Computed values

Within r²SCAN+rVV10, ThCu2P2 (P-3m1) is found to have a total spin moment per formula unit of 0.00 μB.
Cs₂N₂O₅ (No. 46) was studied in r2SCAN, where its magnetic moment equals 0.00 μB/formula unit.
C₃FeNi₂Tb₃ (No. 66) was studied in r2SCAN (remark: 4f moments left out), where its magnetic moment equals 0.00 μB per formula unit.
FeHfSb (No. 216) was studied in r2SCAN, where its total spin moment equals 1.00 μB/formula unit.
BaSrLaAlS5 (Ima2) was studied in HSE06, where its net magnetic moment equals 0.00 μB/formula unit.
CdGa₂S₂Se₂ (No. 42) was studied in HSE06+D3, where its total magnetic moment equals 0.00 μB per formula unit.
Co₃MnNi₂Pt₂ (No. 12) was studied in PBEsol (remark: another spin order may be lower), where its total spin moment equals 10.25 μB/formula unit.
Within PBEsol, CaO₃Ru (No. 140) is found to have a total magnetic moment of 0.35 μB per formula unit.